First-principles data

Crystal & Space group & System & Functional & Result \\
\hline
MgZn$_2$Te$_3$ & Cc & Mg-site Bi & the study of a defect in HSE06 (with r2SCAN+rVV10's lattice and size correction) & E$_C$ − E$_D$ (HSE06) 0.93 eV; acceptor transition level of the defect above the valence band maximum (HSE06) 2.05 eV; distance of the deepest charge transition level from the closer band edge, calculated with HSE06 0.93 eV \\
KCuU2V2O12 & Pc & N on O's site & the study of a defect in HSE06 (on r2SCAN's structures) & E$_C$ − E$_D$ (HSE06) 2.15 eV; acceptor transition level of the defect above the valence band maximum (HSE06) 0.73 eV; distance of the deepest charge transition level from the closer band edge, calculated with HSE06 0.73 eV \\
monoclinic Ga2S3 & Cc & P on S's site & the study of a defect in HSE06 (with r2SCAN's lattice and size correction) & E$_C$ − E$_D$ (HSE06) 1.83 eV; acceptor transition level of the defect above the valence band maximum (HSE06) 1.96 eV; distance of the deepest charge transition level from the closer band edge, calculated with HSE06 1.11 eV \\
ZnIn$_2$SnP$_4$ & I$\bar{4}$2m & P-site O & the study of a defect in HSE06 (with r2SCAN's lattice and size correction) & E$_C$ − E$_D$ (HSE06) 0.43 eV; distance of the deepest charge transition level from the closer band edge, calculated with HSE06 0.43 eV \\